monoclinic YLaBa2Se4 [P2/m] was studied in r2SCAN+rVV10, where its cell volume V (8 atoms) equals 240.5 Å³ and its volume per atom equals 30.06 Å³.

MgAl2Ge2 [P-3m1] was studied in r2SCAN+rVV10, where its cell volume V equals 97.50 Å³, its number of formula units Z equals 1 and its volume per atom equals 19.50 Å³.

monoclinic CaGeTe2 [Pm] was studied in SCAN+rVV10, where its cell volume V (4 atoms) equals 121.1 Å³ and its volume per atom equals 30.27 Å³.

Within GGA-PBEsol, tetragonal Cu8Rh [I4/mmm] is found to have a cell volume V (Z = 2) of 209.1 Å³.

La4O4SeS2 [Amm2] was studied in r²SCAN, where its cell volume V equals 452.1 Å³, its number of formula units Z equals 2 and its volume per atom equals 20.55 Å³.

Within r²SCAN, BaMgPtGe2 [I-4m2] is found to have a cell volume V of 221.6 Å³ and a number of atoms in the cell of 10.

Within PET-OMat-S (machine-learned potential), monoclinic NiCoFe2B4 [Pm] is found to have a cell volume V of 63.09 Å³, a number of atoms in the cell of 8 and a volume per atom of 7.887 Å³.

monoclinic Ta2Nb4C3 [C2/m] was studied in PET-OMAD-S (machine-learned potential), where its cell volume V equals 247.6 Å³ and its number of atoms in the cell equals 18.

hexagonal Zr4N2SbS [P-6m2] was studied in LDA, where its cell volume V equals 123.5 Å³, its number of atoms in the cell equals 8 and its volume per atom equals 15.43 Å³.

Within r2SCAN+rVV10, orthorhombic InHF2 [Pnma] is found to have a cell volume V (Z = 4) of 229.9 Å³.

orthorhombic Ni2MoTiB2 [Pmn2_1] was studied in r²SCAN, where its cell volume V (12 atoms) equals 122.5 Å³ and its volume per atom equals 10.21 Å³.

Within r²SCAN, monoclinic La3O3Se [C2/m] is found to have a cell volume V of 610.4 Å³ and a number of formula units Z of 4.

orthorhombic In2NP [Pmc2_1] was studied in GGA-PBEsol, where its cell volume V (8 atoms) equals 159.5 Å³ and its volume per atom equals 19.93 Å³.

Within mBEEF, tetragonal Cu2Ru3Mo [P4/mmm] is found to have a cell volume V (6 atoms) of 78.81 Å³.

Within rVV10, orthorhombic C6H15Cl3CuN2O [Pna2_1] is found to have a cell volume V (Z = 4) of 1079 Å³.

rhombohedral Ga3InO6 [R3] was studied in SevenNet-l3i5+D3(BJ) (machine-learned potential), where its cell volume V (hexagonal axes) equals 318.7 Å³ and its number of formula units Z equals 3.

Within GGA-PBEsol, orthorhombic Al4CuIrBa2 [Amm2] is found to have a cell volume V of 368.3 Å³ and a number of atoms in the cell of 16.

monoclinic hafnium oxide [P2_1/c] was studied in GGA-PBE, where its cell volume V equals 141.8 Å³ and its number of formula units Z equals 4.

Within GGA-PBE, monoclinic Ta3B7 [C2/m] is found to have a cell volume V (40 atoms) of 377.2 Å³ and a volume per atom of 9.430 Å³.

tetragonal Bi4CdPd3Sr2 [P-4m2] was studied in GGA-PBEsol, where its cell volume V (10 atoms) equals 259.1 Å³.

Within GGA-PBEsol, Fe2PtNi [Pmmm] is found to have a cell volume V of 48.59 Å³, a number of formula units Z of 1 and a volume per atom of 12.15 Å³.

TaAuGa2 [P4/mmm] was studied in GGA-PBEsol, where its cell volume V (4 atoms) equals 64.23 Å³.

BaTe3 [P-421m] was studied in GGA-PBEsol, where its cell volume V (8 atoms) equals 263.6 Å³.

Within rev-vdW-DF2, monoclinic ZrSnSSe3 [P2_1/m] is found to have a cell volume V of 302.1 Å³ and a number of formula units Z of 2.